{"compound": "anti-Ruddlesden–Popper Ca4As2O", "space_group": "I4/mmm", "method": "MPB, on r2SCAN with the gap of HSE06", "shortest anomalous-dispersion wavelength λ_min of a waveguide [nm]": 918}